Simulation summary

Q: What does HSE06+D3 give for N2O (Pnma) (+1.12% shear strain between [001] and [100])?
A: The calculated minimum vertical band gap is 7.726 eV, the energy relative to the unstrained structure is 0.020 meV atom⁻¹ and the stress in shear is 0.041 GPa.

Task: estimate the r2SCAN meta-GGA result for trigonal Ag₄Mg₃Y₂ (P-3m1).
Answer: shear modulus 14.8 GPa, elastic modulus 41.3 GPa, Poisson ratio 0.39, ρ 5.89 g/cm3, incompressibility K 64.0 GPa and elastic anisotropy index Aᵁ 5.1

Task: estimate the r2SCAN+rVV10 result for cubic HfB₄H₁₆ (P-43m).
Answer: band gap pressure coefficient -274 meV/GPa, calculated band gap volume deformation potential 2.26 eV, calculated direct band gap deformation potential ∂E_g,dir/∂ln V 2.26 eV and incompressibility K 8.2 GPa

Q: What does HSE06 hybrid DFT give for trigonal VNpKBr₆ (P-31c)?
A: The calculated minimum vertical gap between the valence and conduction bands is 3.75 eV.

Q: What does r2SCAN meta-GGA give for the tetragonal AuCu₂PSe₄ (110) surface (I-42m) (terminated by Se over 2 Cu)?
A: The workfunction is 5.49 eV.

Task: estimate the r2SCAN+rVV10 result for orthorhombic Bi₂ScRbCs₂ (Ibam).
Answer: principal component of the electric field gradient at the cesium site 7.20 ×10²¹ V/m², (V_xx − V_yy)/V_zz at the Cs site 0.77, Cs quadrupolar coupling magnitude 0.597 MHz, highest zero-field quadrupole resonance frequency of the Cs nuclei 0.120 MHz, principal component of the electric field gradient at the rubidium site -7.96 ×10²¹ V/m² and (V_xx − V_yy)/V_zz at the Rb site 0.00

Q: What does SevenNet-0 (machine-learned potential) give for orthorhombic PdSe₂F (C222₁)?
A: The frequency of the lowest Γ-point optical mode (negative values denote imaginary frequencies) is -64.21 cm-1.

Q: What does r2SCAN with spin–orbit coupling give for NaAg2Br2Cl (Cmc21)?
A: The SOC-induced split-off energy of the valence band is 0.076 eV, the hole-band spin splitting is 20 meV, the α (VB spin splitting) is 0.23 eV Å and the spin splitting Δ_CB is 0.00 meV.

Q: What does r2SCAN meta-GGA give for trigonal Mg₈Y₃Ca (P3m1)?
A: The unscreened Drude plasma frequency ħω_p is 2.87 eV, the lowest unscreened intraband plasma energy over electric-field directions is 2.47 eV, the lowest plasmon frequency is 10.89 eV, the LSPR quality factor −ε′/ε″ (λ = 633 nm) is 0.80, the solar-weighted absorptance of an optically thick sample is 31 % and the visible transmittance T_vis at a film thickness of 10 nm is 40 %.

Task: estimate the r2SCAN+D3(BJ)+SOC result for the tetragonal AlPtY₂ (110) surface (P4/mmm) (slab thickness = 10.0 Å).
Answer: specific surface energy 1.44 J/m^2

Q: What does r2SCAN meta-GGA give for ScGaSi (C2/m)?
A: The unscreened Drude plasma frequency ħω_p is 3.43 eV, the lowest unscreened intraband plasma energy over electric-field directions is 3.10 eV, the lowest plasmon frequency is 15.50 eV, the LSPR quality factor −ε′/ε″ (λ = 633 nm) is 0.04, the solar-weighted absorptance of an optically thick sample is 40 % and the visible transmittance T_vis at a film thickness of 10 nm is 20 %.

Task: estimate the HSE06 hybrid DFT result for orthorhombic Mo₃KSi₂O₉ (Ama2).
Answer: calculated energy gap 2.31 eV

Task: estimate the r2SCAN meta-GGA result for hexagonal SnRh₃CaSi (P-6m2).
Answer: CIE 1976 lightness 83, a* value -1, b* 13 and C* (CIELAB color) 13

Task: estimate the r2SCAN+U result for CsK2CrO4 (I-42m).
Answer: electron mass m* in the basal (ab) plane 2.4 m0 and c-axis electron effective mass 4.2 m0

Task: estimate the MACE-MPA-0 (machine-learned potential) result for tetragonal SnTiLaO₆ (I-4).
Answer: max. Γ phonon freq. (computed cell) 721.2 cm-1

Q: What does r2SCAN meta-GGA give for Mg4Ag5Sn (P4/mmm)?
A: The shear modulus is 25.5 GPa, the elastic modulus is 68.3 GPa, the Poisson ratio is 0.34, the ρ is 6.70 g/cm3, the incompressibility K is 71.5 GPa and the elastic anisotropy index Aᵁ is 3.1.

Q: What does r2SCAN meta-GGA give for sulvanite copper niobium sulfide?
A: The occupation n_3d per Cu atom is 9.7, the normalized first moment of the occupied Cu 3d projected density of states about the VBM is -2.11 eV, the occupation n_4d per Nb atom is 4.2, the occupation n_3p per S atom is 4.6 and the normalized first moment of the occupied S 3p projected density of states about the VBM is -3.48 eV.

Task: estimate the r2SCAN meta-GGA result for triclinic CdRbSbBr₃Cl₃ (P1) (uniaxially strained by +1.6% along [100]).
Answer: volume 35.4 Å3/atom

Q: What does r2SCAN meta-GGA give for NbMnCoAl (F-43m)?
A: The elastic stiffness constant C11 is 392 GPa, the elastic stiffness constant C12 is 129 GPa and the elastic stiffness constant C44 is 132 GPa.

Task: estimate the HSE06 hybrid DFT result for monoclinic Ga₂SO₉TeH₂ (P2₁/m).
Answer: calculated minimum vertical gap between the valence and conduction bands 6.08 eV, calculated band gap with SOC 5.94 eV and calculated E_g^dir (with SOC) 5.96 eV

Task: estimate the r2SCAN meta-GGA result for SrGeO3 (P212121).
Answer: Fröhlich polaron constant α of conduction electrons 2.64, binding energy of the electron polaron 131 meV, polaron effective mass m*_p (electron) 0.71 m0 and average ħω_LO 48 meV

Task: estimate the r2SCAN meta-GGA result for hexagonal VNbCP (P6₃mc).
Answer: shear modulus 152 GPa, elastic modulus 375 GPa, Poisson ratio 0.23, ρ 6.28 g/cm3, incompressibility K 232 GPa and elastic anisotropy index Aᵁ 0.33

Q: What does HSE06 hybrid DFT give for an Agᵢ center in amorphous Mg₁₄.₂₉Al₂₈.₅₇O₅₇.₁₄ (mean across sites) (remark: this method missed its lab check; a learned potential made the glass; only 2 of 6 sites gave a value)?
A: The vertical transition level (+2 → +3) relative to the valence band maximum is -1.27 eV and the +2 → +3 charge transition level below the conduction band bottom, atoms fixed in the relaxed structure of charge state +2 is 6.51 eV.

Q: What does r2SCAN meta-GGA give for cubic CoEuLaH₆ (F-43m)?
A: The calculated energy gap is 0.00 eV.

Q: What does r2SCAN+U give for monoclinic U₂Ce₄O₁₁ (C2)?
A: The Ce spin moment magnitude (with SOC) is 0.53 Bohr magnetons, the U spin moment magnitude (with SOC) is 1.49 Bohr magnetons and the net spin magnetisation including spin-orbit coupling is 5.75 μB per formula unit.

Task: estimate the rev-vdW-DF2 result for orthorhombic CuHS (Aem2).
Answer: CBM effective mass 0.26 m0

Q: What does r2SCAN meta-GGA give for tetragonal Cu₂BaO₂ (I4₁/amd)?
A: The shear modulus is 22.7 GPa, the elastic modulus is 61.9 GPa, the Poisson ratio is 0.36, the ρ is 5.98 g/cm3, the incompressibility K is 72.7 GPa and the elastic anisotropy index Aᵁ is 0.65.

Q: What does r2SCAN+U give for Na2CrF5 (C2/c)?
A: The E_hull is 16 meV atom⁻¹ and the ρ is 3.09 g/cm3.

Task: estimate the r2SCAN+U result for C2/c iron(II) metasilicate clinopyroxene.
Answer: total magnetic moment per atom 0.00 Bohr magnetons per atom

Task: estimate the r2SCAN meta-GGA result for ScTaSi2O8 (I-4m2) (at 600 K).
Answer: median heat-carrier MFP 22 nm, median speed of heat-carrying phonons 3.9 km s⁻¹ and τ_median of heat-conducting phonons 4.8 ps

Task: estimate the HSE06 hybrid DFT result for cubic Zn₂Si (Fm-3m) (+2% (001) biaxial strain).
Answer: average DOS within approximately ±0.2 eV of the Fermi level 0.168 states/eV per atom, ⟨v_F⟩ 10.27 10⁵ m/s, energy relative to the unstrained structure 4.657 meV atom⁻¹ and avg. in-plane stress (+ = tension) 1.769 GPa

Task: estimate the r2SCAN meta-GGA result for cubic Cr₈N (Fm-3m).
Answer: volume 11.0 Å3/atom